Calculated properties

Task: estimate the r²SCAN result for orthorhombic SrTi2N3 (No. 71).
Answer: net moment 0.00 μB/formula unit

Q: What does HSE06 give for tetragonal Na2MnF4 (No. 139)?
A: The net moment is 0.00 μB/formula unit.

Task: estimate the r²SCAN+rVV10 result for LuPtP (F-43m).
Answer: net moment 0.00 μB/formula unit

Q: What does PBEsol+U give for monoclinic Li2UBr6 (No. 12)?
A: The net moment is 2.00 μB/formula unit.

Task: estimate the r²SCAN+U result for monoclinic CuMgCoO3 (No. 5).
Answer: net moment 0.00 μB/formula unit

Q: What does r²SCAN give for hexagonal GdScB4 (No. 191)?
A: The net moment is 7.40 μB/formula unit.

Task: estimate the HSE06 result for rhombohedral KGdTe2 (No. 166) (remark: other calculations of this phase find no net moment).
Answer: net moment 7.0 μB/formula unit

Q: What does r²SCAN give for half-Heusler VNiSb?
A: The net moment is 2.00 μB/formula unit.

Task: estimate the r²SCAN+rVV10 result for monoclinic Ni3FeV4Te8 (No. 6) (remark: the magnetic order is undecided).
Answer: net moment 0.00 μB/formula unit

Task: estimate the r²SCAN+D4 result for orthorhombic ScH2(BH4) (No. 50).
Answer: net moment 0.00 μB/formula unit

Task: estimate the r²SCAN+U result for NaV2WO8 (P2) (remark: the magnetic order is undecided).
Answer: net moment 1.00 μB/formula unit

Task: estimate the r²SCAN result for rhombohedral NaPdF6 (No. 148).
Answer: net moment 1.00 μB/formula unit

Q: What does r²SCAN give for trigonal Ca2SF2 (No. 164)?
A: The net moment is 0.00 μB/formula unit.

Q: What does r²SCAN give for cubic Cd4Al6O12Se (No. 217)?
A: The net moment is 0.00 μB/formula unit.

Q: What does HSE03 give for orthorhombic TiTaO4 (No. 65)?
A: The net moment is 0.85 μB/formula unit.

Task: estimate the r²SCAN result for Li3Zn2SbO6 (C2/m).
Answer: net moment 0.00 μB/formula unit

Task: estimate the r²SCAN+rVV10 result for trigonal Cu4Se3S (No. 156).
Answer: net moment 0.00 μB/formula unit

Task: estimate the PBE0 result for trigonal LiFeO6Cl (No. 149) (remark: another spin order may be lower).
Answer: net moment 2.00 μB/formula unit

Task: estimate the r²SCAN result for orthorhombic Y2Fe3Al9 (No. 63).
Answer: net moment 0.00 μB/formula unit

Q: What does r²SCAN+rVV10 give for CaIn2Te2I2 (P3m1)?
A: The net moment is 0.00 μB/formula unit.

Q: What does r²SCAN give for monoclinic Ru2Co2Ni (No. 10) (remark: another spin order may be lower)?
A: The net moment is 4.77 μB/formula unit.

Task: estimate the r²SCAN result for triclinic Ti2Ta3W (No. 2).
Answer: net moment 0.00 μB/formula unit

Q: What does r²SCAN give for monoclinic Mg3ZrO5 (No. 12)?
A: The net moment is 0.00 μB/formula unit.

Task: estimate the HSE06 result for orthorhombic Cs3NbS4 (No. 62).
Answer: net moment 0.00 μB/formula unit